{"compound": "Pd2CoFe3", "space_group": "#156", "method": "GGA-PBEsol", "unit cell volume (Z = 1) [Å³]": 75.11}
{"compound": "Pt5PdAs", "space_group": "#123", "method": "r²SCAN", "unit cell volume [Å³]": 111.4, "number of formula units Z": 1}
{"compound": "rhombohedral perovskite AlLaO3", "method": "PET-OMat-S+D3(BJ) (machine-learned potential)", "unit cell volume (hexagonal axes) [Å³]": 327.0, "number of atoms in the cell": 30}
{"compound": "SnSO4", "space_group": "#62", "method": "r2SCAN+rVV10", "unit cell volume (24 atoms) [Å³]": 331.4, "volume per atom [Å³]": 13.81}
{"compound": "V3C", "space_group": "#63", "method": "r²SCAN", "unit cell volume [Å³]": 171.5, "number of atoms in the cell": 16, "volume per atom [Å³]": 10.72}
{"compound": "MgSe", "space_group": "R3m", "method": "optB88-vdW", "unit cell volume (hexagonal axes, 18 atoms) [Å³]": 477.6, "volume per atom [Å³]": 26.53}
{"compound": "Zn2Au2Pd", "space_group": "#166", "method": "GGA-PBEsol", "unit cell volume (hexagonal axes) [Å³]": 226.6, "number of atoms in the cell": 15}
{"compound": "LiAuS2", "space_group": "C2/m", "method": "MS0", "unit cell volume (Z = 2) [Å³]": 154.2}
{"compound": "MgLi2GeS4", "space_group": "#82", "method": "HSE", "unit cell volume [Å³]": 333.7, "number of formula units Z": 2}
{"compound": "Al5As2Sb3", "space_group": "#166", "method": "PET-OMAD-S (machine-learned potential)", "unit cell volume (hexagonal axes) [Å³]": 626.5, "number of formula units Z": 3}
{"compound": "Al2Be2Si2P5N", "space_group": "#1", "method": "SevenNet-l3i5 (machine-learned potential)", "unit cell volume (Z = 1) [Å³]": 192.3, "volume per atom [Å³]": 16.02}
{"compound": "Fe3Mn3As2S", "space_group": "#189", "method": "r²SCAN", "unit cell volume (Z = 1) [Å³]": 125.6, "volume per atom [Å³]": 13.96}
{"compound": "BiOSe", "space_group": "#139", "method": "r²SCAN", "unit cell volume (Z = 4) [Å³]": 247.9}
{"compound": "Cd2Ge2N3Cl3", "space_group": "#146", "method": "GGA-PBEsol", "unit cell volume (hexagonal axes, Z = 3) [Å³]": 494.5}
{"compound": "LiMoOsAl", "space_group": "F-43m", "method": "GGA-PBEsol", "unit cell volume [Å³]": 217.5, "number of atoms in the cell": 16}
{"compound": "AgMgBa", "space_group": "#129", "method": "HSE12s", "unit cell volume [Å³]": 199.3, "number of formula units Z": 2, "volume per atom [Å³]": 33.21}
{"compound": "face-centered cubic Ru", "method": "GGA-PBEsol", "unit cell volume (4 atoms) [Å³]": 53.54}
{"compound": "WZrCrN3", "space_group": "#156", "method": "GGA-PBEsol", "unit cell volume (6 atoms) [Å³]": 59.98, "volume per atom [Å³]": 9.997}
{"compound": "MnPaGe", "space_group": "#12", "method": "r²SCAN", "unit cell volume (Z = 4) [Å³]": 215.5}
{"compound": "Rb2LiDyCl6", "space_group": "P21/c", "method": "r2SCAN+rVV10", "unit cell volume (Z = 2) [Å³]": 536.0}
{"compound": "AuYBaTe2Se", "space_group": "#63", "method": "r2SCAN+rVV10", "unit cell volume (24 atoms) [Å³]": 710.4}
{"compound": "Sc2YN3", "space_group": "#12", "method": "PET-OMat-S (machine-learned potential)", "unit cell volume [Å³]": 302.6, "number of atoms in the cell": 24}
{"compound": "NbMo3SSe7", "space_group": "Pm", "method": "GFN1-xTB (tight binding)", "remark": "doubtful: it relaxed to a cell whose proportions differ from the given one's by over 8%", "unit cell volume [Å³]": 227.3, "number of atoms in the cell": 12, "volume per atom [Å³]": 18.94}
{"compound": "ScSiS3", "space_group": "#148", "method": "r²SCAN", "unit cell volume (hexagonal axes) [Å³]": 664.2, "number of atoms in the cell": 30}
{"compound": "Mn2Co3Li7O12", "space_group": "#12", "method": "PBE+U", "unit cell volume [Å³]": 400.8, "number of formula units Z": 2, "volume per atom [Å³]": 8.350}
{"compound": "Ba2UNiO6", "space_group": "Fm-3m", "method": "GGA-PBEsol", "unit cell volume (Z = 4) [Å³]": 561.7}
{"compound": "Fe2Na2O3F2", "space_group": "#12", "method": "PBE+U", "unit cell volume (Z = 4) [Å³]": 561.2, "volume per atom [Å³]": 15.59}
{"compound": "AlFe2", "space_group": "#140", "method": "HSE", "unit cell volume [Å³]": 163.0, "number of formula units Z": 4}
{"compound": "U7N6Te4", "space_group": "#139", "method": "GGA-PBE", "unit cell volume [Å³]": 681.7, "number of atoms in the cell": 34}
{"compound": "Ni2MoZrGe4", "space_group": "#99", "method": "MACE-MPA-0 (machine-learned potential)", "unit cell volume [Å³]": 124.4, "number of atoms in the cell": 8}
{"compound": "GaAu2PdSc4", "space_group": "#166", "method": "r²SCAN", "unit cell volume (hexagonal axes, Z = 3) [Å³]": 453.3}
{"compound": "BiIn2O2", "space_group": "#69", "method": "r²SCAN", "unit cell volume (Z = 4) [Å³]": 382.5}